Calculated properties

Crystal & Space group & Theory & Result \\
\hline
AsBi$_3$In$_4$ & R3m & optPBE-vdW & unit cell volume (hexagonal axes) 908.9 Å³; number of formula units Z 3 \\
Lu2(NO2)Cl5 & Cm & rev-vdW-DF2 & conventional cell volume (Z = 2) 499.4 Å³ \\
Al$_6$In$_5$O$_{18}$Sc & Cm & r²SCAN & volume of the unit cell 701.4 Å³; number of formula units Z 2; volume per atom 11.69 Å³ \\
C$_{12}$H$_{30}$I$_4$N$_2$ & C2/m & SevenNet-0+D3(BJ) (machine-learned potential) & cell volume V (Z = 2) 1063 Å³; volume per atom 11.07 Å³ \\